Q: What does r2SCAN + SOC give for Cs4Pd(PO4)2 (space group P-1, #2)?
A: The valence spin splitting is 0.00 meV, the valence spin splitting coefficient α is 0.00 eV Å, the conduction spin splitting is 0.00 meV and the conduction spin splitting coefficient α is 0.00 eV Å.

Q: What does r2SCAN + SOC give for RaGaSiH (space group P3m1, #156)?
A: The valence spin splitting is 370 meV and the conduction spin splitting is 9 meV.

Q: What does r2SCAN + SOC give for Rb3GaO3 (space group C2/m, #12)?
A: The valence spin splitting is 0.00 meV, the valence spin splitting coefficient α is 0.00 eV Å, the conduction spin splitting is 0.00 meV and the conduction spin splitting coefficient α is 0.00 eV Å.

Task: estimate the r2SCAN + SOC result for Zr5Ti7O24 (space group P2, #3).
Answer: valence spin splitting 0.00 meV and conduction spin splitting 0.00 meV

Q: What does r2SCAN + SOC give for Nb2RhIrSn2 (space group Pm, #6)?
A: The valence spin splitting is 0.00 meV, the valence spin splitting coefficient α is 0.13 eV Å and the conduction spin splitting is 0.00 meV.

Q: What does r2SCAN + SOC give for Rb2USi4O12 (space group P-1)?
A: The valence spin splitting is 0.00 meV, the valence spin splitting coefficient α is 0.00 eV Å, the conduction spin splitting is 0.00 meV and the conduction spin splitting coefficient α is 0.00 eV Å.

Q: What does r2SCAN + SOC give for Rb5IO6 (space group C2/m, #12)?
A: The valence spin splitting is 0.00 meV, the valence spin splitting coefficient α is 0.00 eV Å, the conduction spin splitting is 0.00 meV and the conduction spin splitting coefficient α is 0.00 eV Å.

Q: What does r2SCAN + SOC give for Rb2NaLiTe2 (space group Ibam, #72)?
A: The valence spin splitting is 0.00 meV, the valence spin splitting coefficient α is 0.00 eV Å, the conduction spin splitting is 0.00 meV and the conduction spin splitting coefficient α is 0.00 eV Å.